formula & space group & method & remark & result \\
\hline
InVO4 (indium vanadate) & I41/a, No. 88 & PBEsol & - & unit cell volume (24 atoms) 262.1 Å³ \\
KPbPdF6 & Imma & r2SCAN & - & cell volume 622.1 Å³; number of atoms in the cell 36 \\
Au3Ca2Si & Pmm2, No. 25 & PET-OMAD-S (machine-learned potential) & - & conventional cell volume 125.9 Å³; number of formula units Z 1 \\
NbPI & P-6m2 & rev-vdW-DF2 & - & volume of the unit cell 151.0 Å³; number of formula units Z 2 \\
AgNa2O12Re3 & C2/c, No. 15 & r²SCAN+rVV10 & - & unit-cell volume (72 atoms) 961.9 Å³ \\
Br8Cd2CsIn & P-1, No. 2 & r²SCAN+rVV10 & - & cell volume 403.0 Å³; number of formula units Z 1 \\
MgN2Pu & C2/m, No. 12 & r2SCAN & - & volume of the conventional unit cell (16 atoms) 217.1 Å³; volume per atom 13.57 Å³ \\
TiO2 & Pnma & Buckingham (force field) & doubtful: it relaxed to a cell whose proportions differ from the given one's by over 8% & volume of the conventional unit cell 206.4 Å³; number of formula units Z 4 \\
Pb4S3Se & Pm-3m, No. 221 & PBEsol & - & volume of the conventional unit cell 211.9 Å³; number of formula units Z 1 \\
CrCu5 & Cmmm, No. 65 & PBEsol & - & unit cell volume 142.1 Å³; number of atoms in the cell 12 \\
Hg2SnSiAs4 & I-4 & r2SCAN & - & unit cell volume 420.0 Å³; number of formula units Z 2 \\
F6HgRbSc & P312, No. 149 & r2SCAN & - & volume of the conventional unit cell 172.9 Å³; number of atoms in the cell 9; volume per atom 19.21 Å³ \\
MoPd6Zn & P4/mmm, No. 123 & BEEF-vdW & - & volume of the unit cell 123.4 Å³; number of atoms in the cell 8; volume per atom 15.42 Å³ \\
Cr2Ta & P63/mmc, No. 194 & r2SCAN & - & volume of the conventional unit cell 164.2 Å³; number of formula units Z 4; volume per atom 13.68 Å³ \\
MoS3 (molybdenum trisulfide) & Pm-3m, No. 221 & PET-OMAD-S (machine-learned potential) & - & unit cell volume 99.45 Å³; number of atoms in the cell 4 \\
Cu3Rh5 & Cmmm, No. 65 & HSE12s & - & unit-cell volume (Z = 2) 208.6 Å³; volume per atom 13.04 Å³ \\
As4S4Se & C2/c, No. 15 & r²SCAN+rVV10 & - & unit cell volume (36 atoms) 944.3 Å³; volume per atom 26.23 Å³ \\
NiO7W2 & Pnma, No. 62 & r²SCAN+U+rVV10 & - & volume of the unit cell (40 atoms) 451.6 Å³ \\
Ba2CdO6Se & Fm-3m, No. 225 & r2SCAN & - & cell volume V 546.0 Å³; number of atoms in the cell 40; volume per atom 13.65 Å³ \\
Sc2SCl2 & P-3m1 & r²SCAN+rVV10 & - & conventional cell volume (5 atoms) 103.0 Å³ \\
BBeZr & P-6m2, No. 187 & PBEsol & - & unit cell volume 34.45 Å³; number of formula units Z 1; volume per atom 11.48 Å³ \\
WAg2Ni & Pmmm & PBEsol & - & unit cell volume 58.96 Å³; number of formula units Z 1; volume per atom 14.74 Å³ \\
B2 NbRu & - & rSCAN & - & unit cell volume 31.47 Å³; number of atoms in the cell 2 \\
C3Ge3Si5Sn & P3m1, No. 156 & PBE & - & unit cell volume 202.4 Å³; number of atoms in the cell 12 \\
Cs2SiAs2 & Ibam & MACE-MPA-0 (machine-learned potential) & - & unit cell volume 714.6 Å³; number of formula units Z 4 \\
Ge8SSe3Te4 & Pm, No. 6 & rev-vdW-DF2 & - & unit cell volume 412.4 Å³; number of formula units Z 1 \\
BS (boron monosulfide) & Fmm2, No. 42 & vdW-DF3-opt2 & - & volume of the unit cell 220.3 Å³; number of atoms in the cell 16 \\
graphite (C) & P63/mmc & vdW-DF3-opt2 & - & cell volume (4 atoms) 34.68 Å³ \\
InRb & P4/nmm, No. 129 & r²SCAN+rVV10 & - & cell volume 181.0 Å³; number of formula units Z 2 \\
ScZn2 & P-3m1, No. 164 & r²SCAN+SOC & - & unit cell volume (6 atoms) 100.5 Å³ \\
AlC3NSi3 & Pmn21, No. 31 & HSE06 & - & cell volume 165.4 Å³; number of formula units Z 2; volume per atom 10.34 Å³ \\
Ca3CdF8 & Cmmm & SevenNet-l3i5 (machine-learned potential) & - & unit cell volume (Z = 2) 334.8 Å³ \\